- Li2ZnMnCl6 (R3, No. 146): r2SCAN+U formation energy relative to the convex hull 39 meV/atom, mass density 2.91 g/cm³
- LiLaZr2N4 (Cmcm, No. 63): DFT-r2SCAN formation energy relative to the convex hull 0.0 meV/atom, atomization energy per atom 6.20 eV/atom, mass density 6.34 g/cm³
- TlAgPuBr5 (C2/c, No. 15): r2SCAN+U formation energy relative to the convex hull 44 meV/atom, mass density 5.55 g/cm³
- K3BeZr6Cl15 (C2/c, No. 15): r2SCAN+rVV10 formation energy relative to the convex hull 0.0 meV/atom, atomization energy per atom 4.55 eV/atom, mass density 3.11 g/cm³
- RbAu(SeO4)2 (C2/m, No. 12): DFT-r2SCAN formation energy relative to the convex hull 0.0 meV/atom, atomization energy per atom 3.45 eV/atom, mass density 4.97 g/cm³, spin-orbit-corrected formation energy per atom -0.796 eV/atom
- Bi2O2S (C2/c): DFT-r2SCAN formation energy relative to the convex hull 124 meV/atom, atomization energy per atom 3.56 eV/atom, mass density 7.93 g/cm³, spin-orbit-corrected formation energy per atom -0.754 eV/atom
- YMoB4 (Pbam, No. 55): DFT-r2SCAN formation energy relative to the convex hull 0.0 meV/atom, atomization energy per atom 6.43 eV/atom, mass density 5.96 g/cm³
- Na2USnTe4 (P2/m, No. 10): r2SCAN+rVV10 formation energy relative to the convex hull 12 meV/atom, atomization energy per atom 3.62 eV/atom, mass density 5.91 g/cm³
- KFe(CO3)(PO4) (P21, No. 4): r2SCAN+U formation energy relative to the convex hull 85 meV/atom, mass density 2.44 g/cm³
- SrHf(PO4)2 (C2/c, No. 15): DFT-r2SCAN formation energy relative to the convex hull 4 meV/atom, atomization energy per atom 6.22 eV/atom, mass density 4.55 g/cm³, spin-orbit-corrected formation energy per atom -3.083 eV/atom
- ordered RaI1.5Br0.5 (C2/m, No. 12): r2SCAN+rVV10 formation energy relative to the convex hull 65 meV/atom, atomization energy per atom 3.66 eV/atom, mass density 5.33 g/cm³, spin-orbit-corrected formation energy per atom -2.117 eV/atom
- Rb3(AsF6)F (P4/mbm, No. 127): DFT-r2SCAN formation energy relative to the convex hull 83 meV/atom, atomization energy per atom 3.67 eV/atom, mass density 3.93 g/cm³